ordered Hf0.5Zr0.5Pt3 (P4/mmm) by r²SCAN => unscreened plasma energy of free electrons 2.22 eV, lowest plasmon 13.00 eV, sunlight absorbed by an opaque piece 44 %, daylight through a 10 nm film 14 %, width of hyperbolic range 0.00 eV, mean interband ε2 from 800 to 2500 nm 10